[PBEsol+D3(BJ)] BiSbSe2Te, atomically thin sheet, 2L, θ = 180°, Se atop Se: binding energy of the two layers = 0.372 J/m²